With r²SCAN, we obtain for Co2PdNi3 intermetallic [C2/m, no. 12] a cell volume per atom of 11.4 Å³/atom.

Calculations on a film of CaSe(100) on InP(100) with r2SCAN+rVV10 yield an ideal work of separation (W_sep) of 0.87 J m-2, a shortest nearest-neighbour distance across the interface of 2.95 angstrom and an interface dipole potential of -1.03 eV.

Calculations on the calcium yttrium rhodium oxide CaY2RhO6 [P21/c, no. 14] with r²SCAN yield a shear elastic modulus of 60.8 GPa, an elastic modulus (E) of 161 GPa, a Poisson ratio of 0.32, a ρ of 5.52 g/cm^3 and a bulk modulus B of 148 GPa.

With r2SCAN+rVV10, we obtain for the rubidium gadolinium manganese telluride RbGdMnTe3 [Cmcm, no. 63] an absolute value of the spin moment μS at the Gd site (SOC included) of 7.01 μB and an absolute value of the spin moment μS at the Mn site (SOC included) of 4.26 μB.

With GGA-PBEsol, we obtain for the V_Sb^{0} defect (site 1 of 7) in Ga7 In1 P1 Sb7 [Cm, no. 8] (32-atom host supercell, chemical potentials taken from the elemental phases) (remark: doubtful: it relaxed to a cell whose proportions differ from the given one's by over 8%) an E_f of 2.16 eV.

With r2SCAN+rVV10, we obtain for Os(0001) on tetragonal zirconia-structured HfO2(101) (remark: this method failed a lab check: a work of adhesion's change between two substrates) a separation work of 1.50 J m-2, a W_adh (upper limit 2 × metal surface energy) of 1.50 J m-2 and a wetting angle θ of 126 °.

Calculations on TaTiC2 [Pmmn] with GGA-PBEsol yield a K0 of 303 GPa.

Calculations on p-type carriers in barium vanadium nitride BaVN2 [Cmce, no. 64] with r2SCAN+SOC (remark: The undoped crystal's own electrons and holes change the coefficient by 10 μV/K or more up to 10¹⁸ per cm³ at 300 K, up to 10²⁰ at 600 K and up to 10²¹ at 900 K, and the second set's often at heavier doping and lower temperature too. Those values, of which some even have their sign reversed, hang on the gap, and on giving electrons and holes the same relaxation time. r2SCAN usually makes a gap too narrow) yield a highest power factor normalised by the relaxation time at 300 K of 4.6 ×10¹⁰ W/(m K² s), a highest power factor normalised by the relaxation time at 600 K of 10 ×10¹⁰ W/(m K² s) and a highest power factor normalised by the relaxation time at 900 K of 8.9 ×10¹⁰ W/(m K² s).